formula & space group & method & band gap Eg neglecting spin-orbit coupling (r2SCAN) [eV] \\
\hline
gold phosphide Au3P11 & No. 8 & DFT (r2SCAN) & 0.68 \\
cesium rubidium cadmium germanide Cs3RbCd2Ge2 & No. 6 & DFT (r2SCAN) & 0.44 \\
C5H5O4Cl & P-1 & DFT (r2SCAN) & 3.78 \\
calcium gold oxide CaAuO2 & No. 12 & DFT (r2SCAN) & 1.59 \\
Rb3BiV2O8 & P-3m1 & DFT (r2SCAN) & 3.70 \\